Simulation summary

[PBEsol+DMFT] WVC2 (Pmm2): electronic heat capacity coefficient = 8.976 mJ/(mol K²)
[r2SCAN meta-GGA] orthorhombic CoPtB (Fdd2, orthorhombic): E above hull = 111 meV per atom, energy of cohesion = 5.68 eV per atom, DOS at E_F = 0.51 per eV per atom, Sommerfeld constant without mass enhancement = 3.63 mJ/(mol K²), density = 13.36 g/cm³, formation energy with SOC = -0.131 eV per atom